{"formula": "Al5Mg2Ba2LiN8", "sg": "#2", "xc": "HSE06 hybrid DFT", "unit cell volume [Å³]": 446.4, "number of formula units Z": 2, "volume per atom [Å³]": 12.40}
{"formula": "MgZn3O4", "sg": "P3m1", "xc": "DFT (PBEsol)", "unit cell volume [Å³]": 94.88, "number of formula units Z": 1}
{"formula": "PbRbSbCl6", "sg": "#149", "xc": "DFT (PBEsol)", "unit cell volume [Å³]": 315.6, "number of atoms in the cell": 9, "volume per atom [Å³]": 35.06}
{"formula": "ordered Hg0.2Zn0.8S", "sg": "#160", "xc": "r2SCAN+rVV10", "unit cell volume (hexagonal axes) [Å³]": 613.8, "number of atoms in the cell": 30}